First-principles data

When NaTa4Ni20Cu4Te4 (P4/mmm, no. 123) is calculated with r²SCAN+rVV10, the total magnetic moment is 0.00 μB per formula unit.
We ran PBEsol on LaY2Fe9 (R-3m, no. 166) and found that its magnetic moment is 15.46 μB/formula unit.
We ran r2SCAN on Sc7As3 (P63mc) and found that its magnetic moment is 1.14 μB per formula unit.
We ran r2SCAN on ZnMn2O3 (P-3m1, no. 164) and found that its net magnetic moment is 0.00 μB/formula unit.
We ran v2-sregTM on Ti5MoFe6 (Immm) (remark: another spin order may be lower) and found that its magnetic moment per formula unit is 1.48 μB.
When NiFe (Pm-3m, no. 221) is calculated with RPBE, the magnetic moment is 3.57 μB/formula unit.
We ran r2SCAN on CsCa2Cr2H11 (I4/mmm, no. 139) and found that its magnetic moment per formula unit is 0.00 μB.
When Ti6RhGa (Amm2, no. 38) is calculated with r2SCAN, the total spin moment per formula unit is 0.00 μB.